Simulation summary

Crystal & Space group & Case & Theory & LTC in the direction of easiest heat flow at 300 K from the phonon Boltzmann equation at the r2SCAN level [W/(m·K)] & Lattice contribution to the thermal conductivity at 300 K (directional average, single isotope per element, r2SCAN + BTE) [W/(m·K)] & Four-phonon scattering rate of heat-carrying phonons normalized to their total rate at 300 K (Boltzmann equation, r2SCAN functional) [%] & Phonon mean-free-path at a normalised accumulated thermal conductivity of 0.5 at 300 K (Peierls–Boltzmann equation, r²SCAN) [nm] & a-axis lattice thermal conductivity at 300 K (r2SCAN, phonon BTE) [W/(m·K)] & Phonon thermal conductivity along b at 300 K from r²SCAN Boltzmann transport calculations [W/(m·K)] \\
\hline
orthorhombic BaMg2F6 & Pnma, #62 & temperature: 300 & r²SCAN & 3.57 & 2.79 & 7.1 & 22.6 & 2.22 & 3.57 \\